Calculations on BaAuF (P4/nmm) with r2SCAN+rVV10 yield a volume of the unit cell (Z = 2) of 142.7 Å³.

With r2SCAN+rVV10, we obtain for Na2PbF6 (sodium hexafluoroplumbate) (P4_2/mnm) a volume of the unit cell of 262.1 Å³ and a number of atoms in the cell of 18.

Calculations on Sc3NiAu2 (P-3m1) with SevenNet-0 (machine-learned potential) yield a volume of the unit cell (12 atoms) of 223.3 Å³ and a volume per atom of 18.61 Å³.

Calculations on Zr2S2SeTe (P3m1) with r2SCAN+rVV10 yield a volume of the unit cell (6 atoms) of 153.2 Å³.

Calculations on Ta3Rh (Pm-3n) with PBEsol yield a volume of the unit cell of 133.4 Å³ and a number of formula units Z of 2.

Calculations on SrCaH4 (Pmc2_1) with PET-MAD-S 1.6 (machine-learned potential) yield a volume of the unit cell of 159.6 Å³, a number of formula units Z of 2 and a volume per atom of 13.30 Å³.

Calculations on Sc3CuIn3Si2 (P-62m) with r2SCAN+D3(BJ)-ATM+SOC yield a volume of the unit cell (Z = 1) of 170.1 Å³.

With r2SCAN+rVV10, we obtain for BiInTe (Pnma) a volume of the unit cell (12 atoms) of 414.6 Å³.

Calculations on Mo2TiVSi4 (Pmm2) with PBEsol yield a volume of the unit cell (8 atoms) of 113.0 Å³.

Calculations on MgLaCu2 (P6_3/mmc) with PBEsol yield a volume of the unit cell of 159.7 Å³, a number of formula units Z of 2 and a volume per atom of 19.96 Å³.

With HSE06, we obtain for ZnTe (zinc telluride) (P6_422) a volume of the unit cell of 156.8 Å³ and a number of atoms in the cell of 6.

With r²SCAN, we obtain for Sr2CN2Cl2 (P-3m1) a volume of the unit cell of 165.5 Å³ and a number of atoms in the cell of 7.

With r²SCAN, we obtain for IrPtGeSi (Pm) a volume of the unit cell of 122.1 Å³ and a number of atoms in the cell of 8.

Calculations on AgS2 (Pa-3) with r2SCAN+rVV10 yield a volume of the unit cell of 233.5 Å³ and a number of atoms in the cell of 12.

Calculations on Y2Na2S2TeSe (Amm2) with r²SCAN yield a volume of the unit cell of 402.7 Å³ and a number of formula units Z of 2.

With MACE-MPA-0+D3(BJ) (machine-learned potential), we obtain for Mg2Cd5Te7 (R3m) a volume of the unit cell (hexagonal axes, Z = 3) of 1450 Å³.

With PBEsol, we obtain for AgAlSiTe4 (I-4) a volume of the unit cell (14 atoms) of 414.2 Å³.

Calculations on B2 NbRu (Pm-3m) with rev-vdW-DF2 yield a volume of the unit cell of 31.42 Å³, a number of formula units Z of 1 and a volume per atom of 15.71 Å³.

Calculations on BaNi2S2 (I4/mmm) with r²SCAN yield a volume of the unit cell (10 atoms) of 180.5 Å³.

With r2SCAN+U, we obtain for Ba5Ni3Ti2O15 (P-3m1) a volume of the unit cell of 315.8 Å³, a number of atoms in the cell of 25 and a volume per atom of 12.63 Å³.

With PBEsol, we obtain for NiAgPd2In (Cm) a volume of the unit cell (Z = 2) of 156.1 Å³ and a volume per atom of 15.61 Å³.

Calculations on CoBiS4 (C2/m) with rVV10 yield a volume of the unit cell of 248.6 Å³, a number of formula units Z of 2 and a volume per atom of 20.71 Å³.

With r2SCAN+rVV10, we obtain for KNaCd2Br6 (R3) a volume of the unit cell (hexagonal axes) of 900.0 Å³ and a number of atoms in the cell of 30.

Calculations on HgCdBe2Se4 (I-4) with r2SCAN+rVV10 yield a volume of the unit cell of 352.3 Å³ and a number of atoms in the cell of 16.